First-principles data

amorphous 85.7TiO₂–14.3La₂O₃ (mol%) / r²SCAN+rVV10 (remark: a learned potential made the glass; this method failed its lab check; its conductivities tend to be low) / Allen–Feldman thermal conductivity κAF at 300 K: 0.959 W/m-K / thermal diffusivity κ/(ρc) at 300 K: 0.387 mm²/s
a-As₁₅Si₁₀Te₇₅ / r²SCAN+rVV10 (remark: a learned potential made the glass; this method failed its lab check; its conductivities tend to be low) / Allen–Feldman thermal conductivity κAF at 300 K: 0.121 W/m-K / thermal diffusivity κ/(ρc) at 300 K: 0.107 mm²/s
a-Sb₁₉Te₄₇S₃₄ / r²SCAN+rVV10 (remark: a learned potential made the glass; this method failed its lab check; its conductivities tend to be low) / Allen–Feldman thermal conductivity κAF at 300 K: 0.151 W/m-K / thermal diffusivity κ/(ρc) at 300 K: 0.121 mm²/s
amorphous 70.8Ta₂O₅–17.9La₂O₃–11.3ZnO (mol%) / r²SCAN+rVV10 (remark: a learned potential made the glass; this method failed its lab check; its conductivities tend to be low) / Allen–Feldman thermal conductivity κAF at 300 K: 0.658 W/m-K / thermal diffusivity κ/(ρc) at 300 K: 0.295 mm²/s